Computed values

Formula, Symmetry, System, experimental value, Method, Result
Ca3Al2P4, C2/c, -, -, HSE06, theoretical direct band gap 1.93 eV
Co4SnS8, F-43m, at 600 K, -, r2SCAN, lattice heat conductivity 6.3 W/m·K; lattice thermal conductivity κl in the absence of isotopic disorder 6.4 W/m·K; κph with boundary scattering for 100 nm grains 3.9 W/m·K; lattice thermal diffusivity 2.8 mm²/s; ρc_v 2.25 MJ/(m³ K); heat-capacity-weighted phonon–phonon linewidth in per cent of frequency 1.3
Ba3In9Sn2, Immm, -, -, r2SCAN, imaginary part of the interband dielectric function at 0.5 eV 103; imaginary part of the interband dielectric function at 0.75 eV 60; imaginary part of the interband dielectric function at 1 eV 37; imaginary part of the interband dielectric function at 1.25 eV 31; imaginary part of the interband dielectric function at 1.5 eV 28; imaginary part of the interband dielectric function at 2 eV 22
FeCo4Ni2CuB4 (101), Pm, -, -, r2SCAN, surface energy γ 2.7 J m⁻²
Ag3PSe4, I-42m, -, -, HSE06 + spin-orbit coupling, Seebeck coefficient at zero doping and T = 900 K -482 μV K⁻¹
Ti4InSnC2 (11-20), P-6m2, 4.7 Å film, -, HSE06, E_vac − EF 3.7 eV
NaLi2LaBr6, R3, -, -, r²SCAN+rVV10, heat of formation -1.9 eV per atom
Rb2Pt3S4, Fmmm, "-3% biaxial strain in the (001) plane, other dimensions held", -, PBEsol, theoretical energy gap 1.2 eV
CuCrSnTe4, Imma, -, -, r²SCAN+rVV10, number of 3d electrons per copper atom in filled states 9.8; normalized first moment of the occupied Cu 3d projected density of states about EF -2.39 eV; number of 3d electrons per chromium atom in filled states 4.8; normalized first moment of the occupied Cr 3d projected density of states about EF -2.24 eV; number of 5s electrons per tin atom in filled states 1.5; normalized first moment of the occupied Sn 5s projected density of states about EF -7.59 eV
C17H12F4O, P-1, -, -, r²SCAN+rVV10, energy offset between the first and second valence bands 0.24 eV
V4Pt2C3, P-3m1, -, -, r2SCAN, shear modulus 135 GPa; E 348 GPa
Nb2Pt9Ga, P4/mmm, -, -, r2SCAN, mean atomic volume 15 Å^3/atom
Ni2Ga2Pb, P-3m1, -, -, PET-OMat-S (machine-learned potential), lowest q = 0 optical phonon frequency ν_opt (minus sign if imaginary) 63.62 cm⁻¹
NbVSe4, P2/m, -, -, r²SCAN+rVV10, max. atomic-sphere spin moment ms 1.48 μB
LaCo2Zn2, C2/m, -, -, r2SCAN, Co quadrupolar coupling constant CQ (absolute value) 50.2 MHz; position of the highest-frequency peak in the cobalt NQR spectrum 10.6 MHz; principal component of the electric field gradient at the zinc site -7.03 ×10²¹ V/m²; asymmetry parameter η of the Zn EFG tensor 0.69; Zn quadrupolar coupling constant CQ (absolute value) 20.7 MHz; position of the highest-frequency peak in the zinc NQR spectrum 5.78 MHz
C4H2Cl2N2S, P21/c, -, -, r2SCAN, r2SCAN band gap without spin-orbit coupling 2.65 eV
Cu2FeSiSe4, I-42m, -, -, r2SCAN, energy separation to the next valence band of the same spin 0.00 eV
Ba2Ni3Ir5, Pmc21, -, -, r2SCAN, mean atomic volume 21 Å^3/atom
Y3AuIn2, P4/mmm, -, -, r2SCAN, imaginary part of the interband dielectric function at 0.5 eV 33; imaginary part of the interband dielectric function at 0.75 eV 28; imaginary part of the interband dielectric function at 1 eV 27; imaginary part of the interband dielectric function at 1.25 eV 23; imaginary part of the interband dielectric function at 1.5 eV 27; imaginary part of the interband dielectric function at 2 eV 19
Ag6In5Ga, Immm, -, -, r2SCAN, density of states at the Fermi level 0.29 per eV per atom
Zr2RuPdSb2, I-42d, -, -, r2SCAN, C11 218 GPa; C12 101 GPa; C13 101 GPa; C33 223 GPa; C44 67.3 GPa; C66 65.4 GPa
CAS2, P-3, -, "CaAl2Si2O8 (anorthite, P-1): static permittivity 7.14 (298 K)", PBEsol, static dielectric constant κ 7
In8SnBi6, R-3, -, -, r²SCAN+rVV10, mean atomic volume 31 Å^3/atom
9R-barium manganite, -, -, -, r²SCAN+U, shear modulus 68 GPa; E 170 GPa